Calculated properties

Crystal & Symmetry & Functional & Bulk modulus [GPa] \\
\hline
orthorhombic Pd$_5$Al$_6$ & Immm, No. 71 & DFT (r2SCAN) & 152 \\
monoclinic Ta$_2$Te & C2/m, No. 12 & DFT (r2SCAN) & 113 \\
La10Sn4O3 & I4/mmm & DFT (r2SCAN) & 68 \\
trigonal Co$_2$AlSi$_2$ & P$\bar{3}$m1, No. 164 & DFT-PBEsol & 193 \\
tetragonal Ga$_4$As$_2$PBi & P$\bar{4}$2m, No. 111 & GFN1-xTB (tight binding) & 51 \\
cubic Li$_2$AgSn & F$\bar{4}$3m, No. 216 & DFT (r2SCAN) & 52 \\
rhombohedral Sc$_4$CuZn$_2$Al & R$\bar{3}$m, No. 166 & DFT (r2SCAN) & 85 \\
hexagonal La$_{10}$In$_3$Sn$_3$ & P$\bar{6}$2m, No. 189 & DFT (r2SCAN) & 44 \\
elpasolite Cs$_2$NaLuCl$_6$ & Fm$\bar{3}$m, No. 225 & r2SCAN+rVV10 & 25 \\
orthorhombic BaAu$_3$Tl$_3$ & Pmmn, No. 59 & DFT-PBEsol & 56 \\
orthorhombic YCoAl$_4$ & Cmcm, No. 63 & DFT (r2SCAN) & 100 \\
Sc6Ge2SiS3 & C2/m & DFT (r2SCAN) & 86 \\